Calculated properties

Compound	Space group	Functional	Result
LaTcO2N	#62	HSE06 hybrid DFT	magnetization M 0.0 μ_B/atom
CaFe2O4-type CaGa2O4	-	r2SCAN meta-GGA	Froehlich coupling parameter of the electron polaron 1.38; electron polaron binding energy Ep 109 meV; effective mass of the electron polaron 0.42 m_0; average LO phonon energy 78 meV
CaAuIn2	#63	r2SCAN meta-GGA	avg. Bader vol. (Ca) 14.8 Å3; avg. Bader vol. (Au) 28.7 Å3; avg. Bader vol. (In) 25.5 Å3
Ta4Ga2N	P4/mmm	r2SCAN meta-GGA	volume 15 Å³ per atom